DFT results

Formula, Symmetry, Functional, Result
hexagonal Gd₅Ge₃O, P6₃/mcm, DFT-r2SCAN, energy above hull 0.0 meV/atom; cohesive energy 5.27 eV/atom; states at Fermi level 0.28 per eV per atom; unenhanced Sommerfeld coefficient 5.94 mJ/(mol K²); density 8.45 g/cm³
Y2MnSn2, C2/m, DFT-r2SCAN, energy above hull 0.0 meV/atom; cohesive energy 4.28 eV/atom; states at Fermi level 0.30 per eV per atom; unenhanced Sommerfeld coefficient 3.55 mJ/(mol K²); density 6.25 g/cm³; formation energy with spin-orbit coupling -0.687 eV/atom
monoclinic Zr₆CN₅, C2/m, DFT-r2SCAN, energy above hull 1 meV/atom; cohesive energy 7.29 eV/atom; states at Fermi level 0.27 per eV per atom; unenhanced Sommerfeld coefficient 7.7 mJ/(mol K²); density 7.12 g/cm³
cubic VTa₃Sr₄O₁₂, Im-3m, r2SCAN+U, energy above hull 35 meV/atom; states at Fermi level 0.13 per eV per atom; unenhanced Sommerfeld coefficient 6.0 mJ/(mol K²); density 7.29 g/cm³; formation energy with spin-orbit coupling -3.250 eV/atom
Y3IrAg2In3, P-62m, DFT-r2SCAN, energy above hull 25 meV/atom; cohesive energy 4.19 eV/atom; states at Fermi level 0.70 per eV per atom; unenhanced Sommerfeld coefficient 14.94 mJ/(mol K²); density 8.30 g/cm³; formation energy with spin-orbit coupling -0.587 eV/atom
monoclinic FeSc₅, C2/m, DFT-r2SCAN, energy above hull 92 meV/atom; cohesive energy 4.08 eV/atom; states at Fermi level 0.60 per eV per atom; unenhanced Sommerfeld coefficient 8.52 mJ/(mol K²); density 3.56 g/cm³
LaMgSn, I4/mmm, DFT-r2SCAN, energy above hull 0.0 meV/atom; cohesive energy 3.67 eV/atom; states at Fermi level 0.54 per eV per atom; unenhanced Sommerfeld coefficient 3.84 mJ/(mol K²); density 5.38 g/cm³; formation energy with spin-orbit coupling -0.710 eV/atom
tetragonal Al₂Pd₇Zr, I4/mmm, DFT-r2SCAN, energy above hull 89 meV/atom; cohesive energy 4.90 eV/atom; states at Fermi level 0.35 per eV per atom; unenhanced Sommerfeld coefficient 8.2 mJ/(mol K²); density 9.22 g/cm³